Simulation summary

Within r²SCAN, V₂SrF₆ (C2/m) is found to have a formation enthalpy of -3.38 eV atom⁻¹.
PbBrCl₃ (C2/m) was studied in r²SCAN, where its formation enthalpy equals -0.85 eV atom⁻¹.
Within r²SCAN, ordered K₀.₅Na₀.₅SbS₂ (P1) is found to have a formation enthalpy of -0.82 eV atom⁻¹.
Within r2SCAN0, elpasolite GaKCs₂F₆ is found to have a formation enthalpy of -3.16 eV atom⁻¹.
Within r2SCANh, Tl₃SbS₃ (R3m) is found to have a formation enthalpy of -0.44 eV atom⁻¹.
2H-GaCuO₂ was studied in SevenNet-l3i5 (machine-learned potential), where its formation enthalpy equals -1.33 eV atom⁻¹.
Within r²SCAN, Nb₂CsO₄ (Pmm2) is found to have a formation enthalpy of -2.57 eV atom⁻¹.
Within GGA-PBE, WMoSi4 (P4/mmm) is found to have a formation enthalpy of -0.41 eV atom⁻¹.